Formula	Space group	Method	Result
KBa7Bi2SbTe3	P2_1/m, #11	r²SCAN+rVV10	conventional cell volume 1244 Å³; number of atoms in the cell 28
AgAsF4	Cmmm	PET-MAD-S 1.6 (machine-learned potential)	unit cell volume (12 atoms) 190.9 Å³